- Fe₂V₂O₇ (space group C2/m, No. 12): r²SCAN+U density-of-states mass of conduction electrons 6.8 m_0, N_c at 300 K 4.4e+20 cm^-3, energy separation to the next conduction band of the same spin 0.01 eV, hole effective mass 7.6 m_0, density of states effective mass of holes 7.5 m_0, effective density of states at the valence band edge at 300 K 5.2e+20 cm^-3
- ordered SrBr₁.₆Cl₀.₄ (space group P4/n, No. 85): r²SCAN+rVV10 density-of-states mass of conduction electrons 0.74 m_0, N_c at 300 K 1.6e+19 cm^-3, ΔE to next CB 0.22 eV, hole effective mass 9.7 m_0, density of states effective mass of holes 11 m_0, effective density of states at the valence band edge at 300 K 8.6e+20 cm^-3